Computed values

| formula | space group | theory | result |
|---|---|---|---|
| trigonal YGa$_{2}$Al$_{3}$N$_{6}$ | P3m1, trigonal | PBEsol | unit cell volume 142.4 Å³; number of atoms in the cell 12 |
| orthorhombic Fe$_{6}$SnPb$_{5}$ | Imm2, orthorhombic | SevenNet-l3i5 (machine-learned potential) | unit cell volume 476.6 Å³; number of atoms in the cell 24 |
| Ba3Au2H8 | I4/mmm | r2SCAN | unit cell volume (26 atoms) 388.2 Å³; volume per atom 14.93 Å³ |
| orthorhombic H$_{2}$HgNCl | Pmma, orthorhombic | r2SCAN+D3(BJ) | unit cell volume (Z = 2) 150.1 Å³; volume per atom 15.01 Å³ |
| tetragonal carbon | I4/mmm, tetragonal | r2SCAN+D3(BJ) | unit cell volume 29.10 Å³; number of atoms in the cell 4 |
| rhombohedral K$_{2}$SrSnI$_{6}$ | R3, rhombohedral | r2SCAN | unit cell volume (hexagonal axes, Z = 3) 1430 Å³ |
| cubic Mn$_{2}$NiGe | F$\bar{4}$3m, cubic | r2SCAN | unit cell volume 206.4 Å³; number of atoms in the cell 16; volume per atom 12.90 Å³ |
| Ta3Ir4Ti | P4/mmm | r2SCAN | unit cell volume 125.1 Å³; number of formula units Z 1; volume per atom 15.64 Å³ |